TiFeRuGe (space group F-43m) by r²SCAN → elastic tensor component C11 415 GPa, elastic tensor component C12 149 GPa, elastic tensor component C44 127 GPa
PtRuNb2 (space group P4/mmm) by r²SCAN → elastic tensor component C11 307 GPa, elastic tensor component C12 227 GPa, elastic tensor component C13 191 GPa, elastic tensor component C33 403 GPa, elastic tensor component C44 124 GPa, elastic tensor component C66 128 GPa
Fe(N2H5)2(SO4)2 (space group P-1) by r2SCAN+U+rVV10 → elastic tensor component C44 10.7 GPa, elastic tensor component C55 18.6 GPa, elastic tensor component C66 32.7 GPa, elastic tensor component C14 -1.1 GPa, elastic tensor component C15 2.4 GPa, elastic tensor component C16 -8.6 GPa
Ga3Zr5Sc (space group P63/mcm) by r²SCAN → elastic tensor component C11 182 GPa, elastic tensor component C12 94.1 GPa, elastic tensor component C13 51.2 GPa, elastic tensor component C33 200 GPa, elastic tensor component C44 61.1 GPa
Sn2PtSr (space group Cmcm) by r²SCAN → elastic tensor component C44 32.1 GPa, elastic tensor component C55 26.0 GPa, elastic tensor component C66 15.3 GPa
Hf2ZrNi4As4 (space group Pm) by r²SCAN → elastic tensor component C46 -0.3 GPa
Tm2Rh3Ge5 (space group C2/c) by r²SCAN → elastic tensor component C44 64.9 GPa, elastic tensor component C55 35.2 GPa, elastic tensor component C66 63.4 GPa, elastic tensor component C15 24.7 GPa, elastic tensor component C25 -0.1 GPa, elastic tensor component C35 -7.1 GPa
Pt3IrSi4 (space group Pm) by r²SCAN → elastic tensor component C46 -4.7 GPa
TaEuBa2O6 (space group R-3) by r²SCAN → elastic tensor component C15 12.1 GPa
AlTlTe2 (space group I4/mcm) by r2SCAN+rVV10 → elastic tensor component C11 43.0 GPa, elastic tensor component C12 19.3 GPa, elastic tensor component C13 17.1 GPa, elastic tensor component C33 74.0 GPa, elastic tensor component C44 19.2 GPa, elastic tensor component C66 14.9 GPa
VCsOCl4 (space group C2) by r2SCAN+rVV10 → elastic tensor component C11 24.9 GPa, elastic tensor component C12 8.8 GPa, elastic tensor component C13 6.7 GPa, elastic tensor component C22 15.9 GPa, elastic tensor component C23 15.3 GPa, elastic tensor component C33 26.6 GPa
Ho(CH3ON)2(HCO2)3 (space group C2) by r²SCAN → elastic tensor component C46 0.8 GPa
AlAu4Ag3 (space group P4/mmm) by r²SCAN → elastic tensor component C11 151 GPa, elastic tensor component C12 110 GPa, elastic tensor component C13 121 GPa, elastic tensor component C33 145 GPa, elastic tensor component C44 45.5 GPa, elastic tensor component C66 29.4 GPa
Ag3Sc3Ge2Si (space group P-62m) by r²SCAN → elastic tensor component C11 188 GPa, elastic tensor component C12 60.5 GPa, elastic tensor component C13 68.3 GPa, elastic tensor component C33 174 GPa, elastic tensor component C44 70.6 GPa
ZnNi3Sr2Ge4 (space group P-4m2) by r²SCAN → elastic tensor component C11 161 GPa, elastic tensor component C12 39.8 GPa, elastic tensor component C13 67.0 GPa, elastic tensor component C33 141 GPa, elastic tensor component C44 57.6 GPa, elastic tensor component C66 33.1 GPa
CsC4O2N2H3S (space group C2/m) by r²SCAN → elastic tensor component C46 -3.9 GPa